Computed values

crystal, space group, system, functional, result
Ag1 C2 O6 Sc1, C2/c, -, r²SCAN, Ag root mean square displacement (1D RMSD) at 0 K 0.050 Å; Sc root mean square displacement (1D RMSD) at 0 K 0.043 Å; C root mean square displacement (1D RMSD) at 0 K 0.052 Å; O root mean square displacement (1D RMSD) at 0 K 0.065 Å
Co1 N2 O1 Sr3, P4/mmm, T = 300 K, r²SCAN, percentage ratio of third-order to harmonic forces under classical thermal sampling 20; four-phonon share of heat-carrying phonon scattering in per cent 11; percentage of lattice thermal conductivity from wave-like tunnelling 4
Br6 Li2 Th1, P3̄1m, -, r2SCAN+rVV10, n-type DOS effective mass 17 mₑ; electron effective density of states (Nc) at room temperature 1.7e+21 cm⁻³; energy separation between the two lowest conduction bands 0.07 eV; hole mass 2.7 mₑ; hole DOS mass m_dh 5.0 mₑ; effective DOS N_v (T = 300 K) 2.8e+20 cm⁻³
As1 Cl4 Cs1, P2₁, -, HSE, calculated band gap E_g 3.7 eV